Formula; Symmetry; Method; Result
Fe4O5F3; P-1; r2SCAN+U shifted to the HSE06 gap; "principal refractive index at 589 nm (33° from a) 1.83; refractive index at 589 nm at 26° to the c axis 2.19; refractive index n at 40° from [010] (λ = 589 nm) 3.21"
RbCa2Nb3O10; P4/mmm; r2SCAN shifted to the HSE06 gap; "ordinary-ray index of refraction at a wavelength of 589 nm 2.06; real part of the refractive index for E ∥ c at 589 nm 2.10"
Li2HgZnCl6; R3; r2SCAN shifted to the HSE06 gap; "ordinary-ray index of refraction at a wavelength of 589 nm 1.97; real part of the refractive index for E ∥ c at 589 nm 1.95"
C6H4CrErNO6; P212121; r2SCAN+rVV10 shifted to the HSE06 gap; "n (E ∥ a, λ = 589 nm) 1.99; refractive index n along [010] at λ = 589 nm 1.91; real part of the refractive index for E ∥ c at 589 nm 2.05"
CuC2S2O6F6; P-1; r2SCAN+rVV10 shifted to the HSE06 gap; "refractive index at 589 nm at 33° to the c axis 1.50; refractive index n at 55° from [010] (λ = 589 nm) 1.56; principal refractive index at 589 nm (21° from a) 1.59"
Cs3U2O6(PO4); C2/c; r2SCAN shifted to the HSE06 gap; "refractive index at 589 nm at 38° to the c axis 1.69; refractive index n along [010] at λ = 589 nm 1.81; principal refractive index at 589 nm (13° from a) 1.83"
RbCuZrSe3; P2_1/m; r2SCAN+rVV10 shifted to the HSE06 gap; "principal refractive index at 589 nm (28° from a) 2.69; refractive index n along [010] at λ = 589 nm 3.39; refractive index at 589 nm at 51° to the c axis 3.41"
Na3Ca2TaO6; Fddd; r2SCAN shifted to the HSE06 gap; "n (E ∥ a, λ = 589 nm) 1.83; refractive index n along [010] at λ = 589 nm 1.85; real part of the refractive index for E ∥ c at 589 nm 1.85"
tetragonal BiOI; P4/nmm; r2SCAN+rVV10 shifted to the HSE06 gap; "ordinary-ray index of refraction at a wavelength of 589 nm 2.94; real part of the refractive index for E ∥ c at 589 nm 2.65"
kieserite-type MgSeO4·H2O; -; r2SCAN shifted to the HSE06 gap; "refractive index at 589 nm at 44° to the c axis 1.63; refractive index n along [010] at λ = 589 nm 1.64; principal refractive index at 589 nm (17° from a) 1.67"
NaTlSrF6; P-31c; r2SCAN shifted to the HSE06 gap; "ordinary-ray index of refraction at a wavelength of 589 nm 1.49; real part of the refractive index for E ∥ c at 589 nm 1.47"
C6H16BrN; P21; r2SCAN+rVV10 shifted to the HSE06 gap; "refractive index at 589 nm at 44° to the c axis 1.61; principal refractive index at 589 nm (18° from a) 1.62; refractive index n along [010] at λ = 589 nm 1.62"
Ca6N3IF2; P-3m1; r2SCAN shifted to the HSE06 gap + spin-orbit coupling; "ordinary-ray index of refraction at a wavelength of 589 nm 2.23; real part of the refractive index for E ∥ c at 589 nm 2.27"
Na7PaO6; R3; r2SCAN shifted to the HSE06 gap; "ordinary-ray index of refraction at a wavelength of 589 nm 1.74; real part of the refractive index for E ∥ c at 589 nm 1.73"
RbAg2TiF8; P-1; r2SCAN shifted to the HSE06 gap; "refractive index at 589 nm at 12° to the c axis 1.16; principal refractive index at 589 nm (8° from a) 1.62; refractive index at 589 nm nearly normal to the ac plane 1.76"
Zn3As2; P4_2/nmc; r2SCAN shifted to the HSE06 gap; "ordinary-ray index of refraction at a wavelength of 589 nm 4.69; real part of the refractive index for E ∥ c at 589 nm 4.78"